monoclinic KCoInCl6 [C2, No. 5] | r²SCAN+U+rVV10 shifted to the HSE06 gap | E_onset (direct absorption, α = 1/μm) 4.57 eV | calculated absorption threshold measured from the band-gap energy 0.12 eV | E_onset (direct absorption, α = 10/μm) 5.73 eV | direct absorption coefficient at 589 nm 0.00 per μm | limiting efficiency of a 0.5-micrometre-thick solar cell based on the direct absorption spectrum 0.0 %
RbLiP2O6 [Fdd2] | r²SCAN shifted to the HSE06 gap | E_onset (direct absorption, α = 1/μm) 8.06 eV | calculated absorption threshold measured from the band-gap energy 0.86 eV | E_onset (direct absorption, α = 10/μm) 9.14 eV | direct absorption coefficient at 589 nm 0.00 per μm | limiting efficiency of a 0.5-micrometre-thick solar cell based on the direct absorption spectrum 0.0 %
orthorhombic RbNp2F7 [Cmmm, No. 65] | r²SCAN shifted to the HSE06 gap | E_onset (direct absorption, α = 1/μm) 3.25 eV | calculated absorption threshold measured from the band-gap energy 0.49 eV | E_onset (direct absorption, α = 10/μm) 5.03 eV | direct absorption coefficient at 589 nm 0.00 per μm | limiting efficiency of a 0.5-micrometre-thick solar cell based on the direct absorption spectrum 2.3 %
orthorhombic La3AsO7 [Cmcm, No. 63] | r²SCAN shifted to the HSE06 gap | E_onset (direct absorption, α = 1/μm) 4.44 eV | calculated absorption threshold measured from the band-gap energy 0.35 eV | E_onset (direct absorption, α = 10/μm) 5.06 eV | direct absorption coefficient at 589 nm 0.00 per μm | limiting efficiency of a 0.5-micrometre-thick solar cell based on the direct absorption spectrum 0.0 %
triclinic C16H15N2O3P [P-1, No. 2] | r²SCAN+rVV10 shifted to the HSE06 gap | E_onset (direct absorption, α = 1/μm) 3.74 eV | calculated absorption threshold measured from the band-gap energy 0.07 eV | E_onset (direct absorption, α = 10/μm) 4.43 eV | direct absorption coefficient at 589 nm 0.00 per μm | limiting efficiency of a 0.5-micrometre-thick solar cell based on the direct absorption spectrum 0.4 %
monoclinic C10H14O4Pd [P21/c, No. 14] | r²SCAN+rVV10 shifted to the HSE06 gap | E_onset (direct absorption, α = 1/μm) 4.19 eV | calculated absorption threshold measured from the band-gap energy 0.36 eV | E_onset (direct absorption, α = 10/μm) 4.34 eV | direct absorption coefficient at 589 nm 0.00 per μm | limiting efficiency of a 0.5-micrometre-thick solar cell based on the direct absorption spectrum 0.0 %
tetragonal Hf2ZrGeO8 [I-42m, No. 121] | r²SCAN shifted to the HSE06 gap | E_onset (direct absorption, α = 1/μm) 6.11 eV | calculated absorption threshold measured from the band-gap energy 0.10 eV | E_onset (direct absorption, α = 10/μm) 6.51 eV | direct absorption coefficient at 589 nm 0.00 per μm | limiting efficiency of a 0.5-micrometre-thick solar cell based on the direct absorption spectrum 0.0 %